Na5InF8 (I-4) by GGA-PBEsol => calculated min. direct gap 4.567 eV
TiMg₂SiN₄ (Pmn2₁), evaluated at temperature T = 600 K by r²SCAN => intragrain lattice thermal conductivity along a for a grain size of 100 nm 15 W/m·K, b-axis lattice thermal conductivity of a single 100 nm grain 11 W/m·K, κ_L along c in a single 100 nm grain 15 W/m·K
Bi₆SiTe₁₀ (R3̄m) by r2SCAN+rVV10 => elastic constant C11 73.7 GPa, elastic constant C12 17.8 GPa, elastic constant C13 18.9 GPa, elastic constant C33 35.2 GPa, elastic constant C44 21.1 GPa, elastic constant C14 -10.6 GPa
C₂₈H₂₈CuN₁₄ (P1̄) by r2SCAN+rVV10 => hull distance 245 meV atom⁻¹, cohesive energy per atom 4.92 eV/atom, calculated density 1.57 g/cm3
Mg3S2Te (P63mc) by HSE => calculated min. direct gap 2.353 eV
YLa₂F₃At₆ (Cm) by BEEF-vdW => directionally averaged hole effective mass (harmonic mean) 0.575 m_0, formation energy referenced to the R3m phases of LaFAt₂ and YFAt₂ 3.946 meV atom⁻¹
I4₁/a SrMoO₄(001)/Fd3̄m Si(100) heterostructure by r2SCAN+rVV10 with HSE06 band edges => valence band offset E_v(SrMoO₄) − E_v(Si) -3.63 eV, conduction band offset E_c(SrMoO₄) − E_c(Si) 0.44 eV
CrWV₁₄ (Cmmm) by r²SCAN => formation energy per atom 0.00 eV/atom